{"formula": "ScBP2", "sg": "P-3m1", "xc": "r²SCAN+rVV10", "cell volume (Z = 2) [Å³]": 120.2, "volume per atom [Å³]": 15.03}